Compound; Symmetry; Functional; K_0 [GPa]; observed
GaAl3P4; P-43m; DFT (r2SCAN); 90; -
ZrSiO4; I41/amd; optB88-vdW; 214; bulk modulus 227 GPa (zircon)
NbNiO4; I4_1md; r²SCAN+U; 182; -
PtAgO2; P2/m; DFT (r2SCAN); 141; -